First-principles data

GaP (gallium phosphide) / AM05 / electron effective mass m*: 0.31 m_e [expt.: electron mass 0.25 m_e (n-type, cyclotron mass, B along [100], pulsed-field cyclotron resonance)]